r2SCAN+rVV10 run on amorphous As40Ge25Se35 (remark: a learned potential made the glass) finished: dens. = 4.63 g/cm^3